HSE06 with spin–orbit coupling gives holes in tetragonal Mg<sub>6</sub>CdZnO<sub>8</sub> in P4/mmm a highest power factor over relaxation time (300 K) of 6.9 ×10¹⁰ W/(m K² s), a highest power factor over relaxation time (600 K) of 13 ×10¹⁰ W/(m K² s) and a highest power factor over relaxation time (900 K) of 20 ×10¹⁰ W/(m K² s). HSE06 with spin–orbit coupling gives electrons in orthorhombic LiTiO(PO<sub>4</sub>) (remark: The electrons are so heavy that they may hop rather than move in bands, which the calculation assumes) a highest power factor over relaxation time (300 K) of 8.3 ×10¹⁰ W/(m K² s), a highest power factor over relaxation time (600 K) of 11 ×10¹⁰ W/(m K² s) and a highest power factor over relaxation time (900 K) of 13 ×10¹⁰ W/(m K² s). r²SCAN with spin–orbit coupling gives electrons in rhombohedral Mg<sub>4</sub>Te<sub>3</sub>Se in R3m a highest power factor over relaxation time (with a coefficient of at least 100 microvolt per K, 300 K) of 1.9 ×10¹⁰ W/(m K² s), a highest power factor over relaxation time (with a coefficient of at least 100 microvolt per K, 600 K) of 5.2 ×10¹⁰ W/(m K² s) and a highest power factor over relaxation time (with a coefficient of at least 100 microvolt per K, 900 K) of 22 ×10¹⁰ W/(m K² s). HSE06 with spin–orbit coupling predicts that electrons in Ag3AsS4 in P-43n has a highest power factor over relaxation time (300 K) of 2.1 ×10¹⁰ W/(m K² s), a highest power factor over relaxation time (600 K) of 12 ×10¹⁰ W/(m K² s) and a highest power factor over relaxation time (900 K) of 27 ×10¹⁰ W/(m K² s). r²SCAN with spin–orbit coupling predicts that holes in orthorhombic Zn<sub>2</sub>SnGeN<sub>4</sub> in Pmn2<sub>1</sub> (remark: The undoped crystal's own electrons and holes change the coefficient by 10 μV/K or more up to 10¹⁸ per cm³ at 900 K, and the second set's often at heavier doping and lower temperature too. Those values hang on the gap, and on giving electrons and holes the same relaxation time. r2SCAN usually makes a gap too narrow. HSE06 gives these bands a gap of 1.94 eV) has a highest power factor over relaxation time (300 K) of 6.4 ×10¹⁰ W/(m K² s), a highest power factor over relaxation time (600 K) of 27 ×10¹⁰ W/(m K² s) and a highest power factor over relaxation time (900 K) of 51 ×10¹⁰ W/(m K² s). r²SCAN with spin–orbit coupling gives electrons in orthorhombic BaCuScTeSe<sub>2</sub> in Cmcm (remark: The undoped crystal's own electrons and holes change the coefficient by 10 μV/K or more up to 10¹⁸ per cm³ at 600 K and up to 10¹⁹ at 900 K, and the second set's often at heavier doping and lower temperature too. Those values, of which some even have their sign reversed, hang on the gap, and on giving electrons and holes the same relaxation time. r2SCAN usually makes a gap too narrow. HSE06 gives these bands a gap of 0.93 eV) a highest power factor over relaxation time (300 K) of 4.9 ×10¹⁰ W/(m K² s), a highest power factor over relaxation time (600 K) of 13 ×10¹⁰ W/(m K² s) and a highest power factor over relaxation time (900 K) of 24 ×10¹⁰ W/(m K² s). r²SCAN with spin–orbit coupling predicts that electrons in tetragonal AgCuIn<sub>2</sub>Se<sub>4</sub> in I-4 (remark: The undoped crystal's own electrons and holes change the coefficient by 10 μV/K or more up to 10¹⁸ per cm³ at 600 K and up to 10¹⁹ at 900 K, and the second set's often at heavier doping and lower temperature too. Those values hang on the gap, and on giving electrons and holes the same relaxation time. r2SCAN usually makes a gap too narrow. HSE06 gives these bands a gap of 0.77 eV) has a highest power factor over relaxation time (300 K) of 0.62 ×10¹⁰ W/(m K² s), a highest power factor over relaxation time (600 K) of 2.1 ×10¹⁰ W/(m K² s) and a highest power factor over relaxation time (900 K) of 4.4 ×10¹⁰ W/(m K² s). HSE06 with spin–orbit coupling gives electrons in rhombohedral BaNb<sub>2</sub>V<sub>2</sub>O<sub>11</sub> in R-3m a highest power factor over relaxation time (with a coefficient of at least 100 microvolt per K, 300 K) of 7.7 ×10¹⁰ W/(m K² s). r²SCAN with spin–orbit coupling gives electrons in tetragonal Ag<sub>2</sub>BeSiS<sub>4</sub> in I-4 a highest power factor over relaxation time (300 K) of 4.1 ×10¹⁰ W/(m K² s), a highest power factor over relaxation time (600 K) of 19 ×10¹⁰ W/(m K² s) and a highest power factor over relaxation time (900 K) of 43 ×10¹⁰ W/(m K² s). r²SCAN with spin–orbit coupling gives electrons in tetragonal Cd(BH<sub>4</sub>)<sub>2</sub> in P4<sub>2</sub>nm a highest power factor over relaxation time (300 K) of 3.3 ×10¹⁰ W/(m K² s), a highest power factor over relaxation time (600 K) of 12 ×10¹⁰ W/(m K² s) and a highest power factor over relaxation time (900 K) of 23 ×10¹⁰ W/(m K² s). r²SCAN with spin–orbit coupling gives electrons in orthorhombic Y2TiO5 in Pnma a highest power factor over relaxation time (300 K) of 9.6 ×10¹⁰ W/(m K² s), a highest power factor over relaxation time (600 K) of 15 ×10¹⁰ W/(m K² s) and a highest power factor over relaxation time (900 K) of 19 ×10¹⁰ W/(m K² s). HSE06 with spin–orbit coupling gives holes in orthorhombic La<sub>3</sub>BiO<sub>7</sub> in Cmcm a highest power factor over relaxation time (300 K) of 8.0 ×10¹⁰ W/(m K² s), a highest power factor over relaxation time (600 K) of 18 ×10¹⁰ W/(m K² s) and a highest power factor over relaxation time (900 K) of 22 ×10¹⁰ W/(m K² s). r²SCAN with spin–orbit coupling predicts that holes in monoclinic SbO(AsO<sub>4</sub>) in C2/c has a highest power factor over relaxation time (300 K) of 14 ×10¹⁰ W/(m K² s), a highest power factor over relaxation time (600 K) of 16 ×10¹⁰ W/(m K² s) and a highest power factor over relaxation time (900 K) of 16 ×10¹⁰ W/(m K² s). r²SCAN with spin–orbit coupling predicts that holes in rhombohedral Sb<sub>2</sub>Te<sub>2</sub>Se in R3m (remark: The undoped crystal's own electrons and holes change the coefficient by 10 μV/K or more up to 10¹⁸ per cm³ at 300 K, up to 10¹⁹ at 600 K and up to 10²⁰ at 900 K, and the second set's often at heavier doping and lower temperature too. Those values hang on the gap, and on giving electrons and holes the same relaxation time. r2SCAN usually makes a gap too narrow. HSE06 gives these bands a gap of 0.28 eV) has a highest power factor over relaxation time (300 K) of 18 ×10¹⁰ W/(m K² s), a highest power factor over relaxation time (600 K) of 41 ×10¹⁰ W/(m K² s) and a highest power factor over relaxation time (900 K) of 65 ×10¹⁰ W/(m K² s). HSE06 with spin–orbit coupling predicts that holes in triclinic NbSe<sub>2</sub>Cl<sub>2</sub> in P-1 has a highest power factor over relaxation time (300 K) of 9.9 ×10¹⁰ W/(m K² s), a highest power factor over relaxation time (600 K) of 16 ×10¹⁰ W/(m K² s) and a highest power factor over relaxation time (900 K) of 16 ×10¹⁰ W/(m K² s). r²SCAN with spin–orbit coupling gives electrons in orthorhombic SrIn in Fdd2 (remark: The undoped crystal's own electrons and holes change the coefficient by 10 μV/K or more up to 10²⁰ per cm³ at 300 K, up to 10²⁰ at 600 K and up to 10²¹ at 900 K, and the second set's often at heavier doping and lower temperature too. Those values hang on the overlap, and on giving electrons and holes the same relaxation time. r2SCAN can close a real gap. HSE06 gives these bands no gap) a highest power factor over relaxation time (300 K) of 15 ×10¹⁰ W/(m K² s), a highest power factor over relaxation time (600 K) of 36 ×10¹⁰ W/(m K² s) and a highest power factor over relaxation time (900 K) of 43 ×10¹⁰ W/(m K² s). r²SCAN with spin–orbit coupling gives electrons in BaCuSeF in P4/nmm a highest power factor over relaxation time (300 K) of 3.5 ×10¹⁰ W/(m K² s), a highest power factor over relaxation time (600 K) of 10 ×10¹⁰ W/(m K² s) and a highest power factor over relaxation time (900 K) of 23 ×10¹⁰ W/(m K² s). r²SCAN with spin–orbit coupling gives holes in hexagonal Sr<sub>3</sub>SbN in P6<sub>3</sub>/mmc a highest power factor over relaxation time (300 K) of 2.8 ×10¹⁰ W/(m K² s), a highest power factor over relaxation time (600 K) of 8.5 ×10¹⁰ W/(m K² s) and a highest power factor over relaxation time (900 K) of 16 ×10¹⁰ W/(m K² s). r²SCAN with spin–orbit coupling predicts that holes in chalcopyrite MgSiP<sub>2</sub> has a highest power factor over relaxation time (300 K) of 32 ×10¹⁰ W/(m K² s), a highest power factor over relaxation time (600 K) of 55 ×10¹⁰ W/(m K² s) and a highest power factor over relaxation time (900 K) of 65 ×10¹⁰ W/(m K² s). r²SCAN with spin–orbit coupling predicts that electrons in rhombohedral Cs<sub>2</sub>NaGaF<sub>6</sub> in R-3m has a highest power factor over relaxation time (300 K) of 2.9 ×10¹⁰ W/(m K² s), a highest power factor over relaxation time (600 K) of 8.0 ×10¹⁰ W/(m K² s) and a highest power factor over relaxation time (900 K) of 14 ×10¹⁰ W/(m K² s). r²SCAN with spin–orbit coupling predicts that electrons in ferroelectric SrBi<sub>2</sub>Ta<sub>2</sub>O<sub>9</sub> has a highest power factor over relaxation time (300 K) of 6.5 ×10¹⁰ W/(m K² s), a highest power factor over relaxation time (600 K) of 16 ×10¹⁰ W/(m K² s) and a highest power factor over relaxation time (900 K) of 27 ×10¹⁰ W/(m K² s). HSE06 with spin–orbit coupling gives electrons in orthorhombic Ba<sub>2</sub>SiS<sub>4</sub> in Pnma a highest power factor over relaxation time (300 K) of 10 ×10¹⁰ W/(m K² s) and a highest power factor over relaxation time (600 K) of 19 ×10¹⁰ W/(m K² s). HSE06 with spin–orbit coupling gives holes in tetragonal MnAlSi in I4mm a highest power factor over relaxation time (300 K) of 18 ×10¹⁰ W/(m K² s), a highest power factor over relaxation time (600 K) of 45 ×10¹⁰ W/(m K² s) and a highest power factor over relaxation time (900 K) of 63 ×10¹⁰ W/(m K² s). HSE06 with spin–orbit coupling gives electrons in monoclinic Y<sub>2</sub>OS<sub>2</sub> in P2<sub>1</sub>/c a highest power factor over relaxation time (300 K) of 15 ×10¹⁰ W/(m K² s), a highest power factor over relaxation time (600 K) of 26 ×10¹⁰ W/(m K² s) and a highest power factor over relaxation time (900 K) of 30 ×10¹⁰ W/(m K² s). HSE06 with spin–orbit coupling gives holes in Li4P4O8N4H4·4H2O in P-1 (remark: The holes are so heavy that they may hop rather than move in bands, which the calculation assumes) a highest power factor over relaxation time (300 K) of 1.2 ×10¹⁰ W/(m K² s), a highest power factor over relaxation time (600 K) of 0.70 ×10¹⁰ W/(m K² s) and a highest power factor over relaxation time (900 K) of 0.48 ×10¹⁰ W/(m K² s). r²SCAN with spin–orbit coupling gives holes in rhombohedral Zn<sub>3</sub>In<sub>2</sub>Te<sub>6</sub> in R3 (remark: The undoped crystal's own electrons and holes change the coefficient by 10 μV/K or more up to 10¹⁸ per cm³ at 900 K, and the second set's often at heavier doping and lower temperature too. Those values hang on the gap, and on giving electrons and holes the same relaxation time. r2SCAN usually makes a gap too narrow. HSE06 gives these bands a gap of 1.25 eV) a highest power factor over relaxation time (300 K) of 5.6 ×10¹⁰ W/(m K² s), a highest power factor over relaxation time (600 K) of 15 ×10¹⁰ W/(m K² s) and a highest power factor over relaxation time (900 K) of 25 ×10¹⁰ W/(m K² s). r²SCAN with spin–orbit coupling gives holes in CuZn2GaS4 in I-42m a highest power factor over relaxation time (300 K) of 19 ×10¹⁰ W/(m K² s), a highest power factor over relaxation time (600 K) of 46 ×10¹⁰ W/(m K² s) and a highest power factor over relaxation time (900 K) of 58 ×10¹⁰ W/(m K² s). r²SCAN with spin–orbit coupling gives electrons in rhombohedral KH<sub>3</sub>F<sub>4</sub> in R-3c a highest power factor over relaxation time (300 K) of 3.2 ×10¹⁰ W/(m K² s), a highest power factor over relaxation time (600 K) of 9.1 ×10¹⁰ W/(m K² s) and a highest power factor over relaxation time (900 K) of 16 ×10¹⁰ W/(m K² s). r²SCAN with spin–orbit coupling gives electrons in monoclinic Sb<sub>4</sub>Te<sub>3</sub>Se<sub>3</sub> in Cm (remark: The undoped crystal's own electrons and holes change the coefficient by 10 μV/K or more up to 10¹⁸ per cm³ at 300 K, up to 10¹⁹ at 600 K and up to 10¹⁹ at 900 K, and the second set's often at heavier doping and lower temperature too. Those values, of which some even have their sign reversed, hang on the gap, and on giving electrons and holes the same relaxation time. r2SCAN usually makes a gap too narrow. HSE06 gives these bands a gap of 0.06 eV) a highest power factor over relaxation time (with a coefficient of at least 100 microvolt per K, 300 K) of 1.4 ×10¹⁰ W/(m K² s) and a highest power factor over relaxation time (with a coefficient of at least 100 microvolt per K, 600 K) of 11 ×10¹⁰ W/(m K² s). r²SCAN with spin–orbit coupling gives electrons in hexagonal Zr<sub>2</sub>N<sub>2</sub>S in P6<sub>3</sub>/mmc (remark: The undoped crystal's own electrons and holes change the coefficient by 10 μV/K or more up to 10¹⁸ per cm³ at 900 K, and the second set's often at heavier doping and lower temperature too. Those values hang on the gap, and on giving electrons and holes the same relaxation time. r2SCAN usually makes a gap too narrow. HSE06 gives these bands a gap of 1.43 eV) a highest power factor over relaxation time (300 K) of 6.2 ×10¹⁰ W/(m K² s), a highest power factor over relaxation time (600 K) of 16 ×10¹⁰ W/(m K² s) and a highest power factor over relaxation time (900 K) of 29 ×10¹⁰ W/(m K² s). HSE06 with spin–orbit coupling gives holes in Be2Sn2As3P in C2 a highest power factor over relaxation time (300 K) of 6.5 ×10¹⁰ W/(m K² s), a highest power factor over relaxation time (600 K) of 25 ×10¹⁰ W/(m K² s) and a highest power factor over relaxation time (900 K) of 52 ×10¹⁰ W/(m K² s). HSE06 with spin–orbit coupling predicts that holes in monoclinic Na<sub>2</sub>CS<sub>3</sub> in C2/c has a highest power factor over relaxation time (300 K) of 15 ×10¹⁰ W/(m K² s), a highest power factor over relaxation time (600 K) of 25 ×10¹⁰ W/(m K² s) and a highest power factor over relaxation time (900 K) of 32 ×10¹⁰ W/(m K² s).